Q: What does rev-vdW-DF2 give for monoclinic Ge$_4$S$_2$SeTe in Pm?
A: The unit cell volume is 188.0 Å³ and the number of atoms in the cell is 8.